Calculated properties

r²SCAN+rVV10 predicts that Rh4GaGeAs2 [Pm] has a ΔE_f of -0.60 eV per atom. r²SCAN gives orthorhombic Ga8Rh3Y3 [Immm] a ΔE_f of -0.78 eV per atom. PBE0 gives antifluorite Li2Te a ΔE_f of -1.19 eV per atom. Measurements on Li2Te (Fm-3m) find a formation enthalpy of -85 kcal/mol (298 K). r²SCAN+rVV10 gives orthorhombic Ca2Cs3Br4Cl3 [Immm] a ΔE_f of -2.40 eV per atom.